Calculated properties

[rev-vdW-DF2] SbTeSe4 (C2/c): density of states N(E) averaged over approximately E_F ± 0.4 eV = 0.374 states/eV per atom, relative energy vs. P2/m ordering = 0.406 meV per atom
[PBEsol] PtNi3Si5 (P3m1), Pd substituting for Ni (next to 1 Pt and 7 Si), 1 in 12: density of states N(E) averaged over approximately E_F ± 0.4 eV = 0.303 states/eV per atom